{"formula": "Ni3Au5", "sg": "P4mm", "xc": "EAM (force field)", "volume of the conventional unit cell [Å³]": 118.3, "number of atoms in the cell": 8, "volume per atom [Å³]": 14.79}
{"formula": "GaAl2BN4", "sg": "Pmm2", "xc": "vdW-DF-C09", "volume of the conventional unit cell (8 atoms) [Å³]": 91.15}
{"formula": "V2FeIr9", "sg": "P4/mmm", "xc": "HSE06", "remark": "not the ground state", "volume of the conventional unit cell (12 atoms) [Å³]": 164.3}
{"formula": "CdHgTe2", "sg": "R3m", "xc": "GAM", "volume of the conventional unit cell (hexagonal axes) [Å³]": 937.0, "number of formula units Z": 6, "volume per atom [Å³]": 39.04}
{"formula": "AgGaTe2", "sg": "I-42d", "xc": "PBEsol", "remark": "doubtful", "volume of the conventional unit cell [Å³]": 477.3, "number of formula units Z": 4}
{"formula": "Ga2NAs", "sg": "P3m1", "xc": "PBEsol", "volume of the conventional unit cell (Z = 1) [Å³]": 66.41}
{"formula": "C15 LaPt2", "sg": "Fd-3m", "xc": "r2SCANh", "volume of the conventional unit cell (Z = 8) [Å³]": 476.2}
{"formula": "La4H3FCl8", "sg": "Imm2", "xc": "SevenNet-0+D3(BJ) (machine-learned potential)", "remark": "doubtful: it relaxed to a cell whose proportions differ from the given one's by over 8%", "volume of the conventional unit cell [Å³]": 689.4, "number of formula units Z": 2, "volume per atom [Å³]": 21.54}
{"formula": "AgCuI2", "sg": "F-43m", "xc": "r2SCAN+D4", "volume of the conventional unit cell [Å³]": 1962, "number of atoms in the cell": 64}
{"formula": "In4Sb3P", "sg": "P-43m", "xc": "r²SCAN", "volume of the conventional unit cell [Å³]": 261.1, "number of formula units Z": 1}
{"formula": "HfSiO4", "sg": "F-43m", "xc": "PET-OMat-S (machine-learned potential)", "volume of the conventional unit cell (24 atoms) [Å³]": 560.2}
{"formula": "FeNi5", "sg": "Cmmm", "xc": "r²SCAN", "volume of the conventional unit cell (Z = 2) [Å³]": 128.8}
{"formula": "Sc2ZrTiAg8", "sg": "I4/mmm", "xc": "r²SCAN", "volume of the conventional unit cell [Å³]": 438.0, "number of formula units Z": 2, "volume per atom [Å³]": 18.25}
{"formula": "Zr3Co3Ge2Si", "sg": "P-6", "xc": "PBEsol", "volume of the conventional unit cell (Z = 1) [Å³]": 133.2}
{"formula": "ZrPt8", "sg": "I4/mmm", "xc": "PBEsol", "volume of the conventional unit cell (18 atoms) [Å³]": 276.7}
{"formula": "La2S3", "sg": "R-3c", "xc": "rMS-RPBEl", "volume of the conventional unit cell (hexagonal axes) [Å³]": 905.2, "number of atoms in the cell": 30}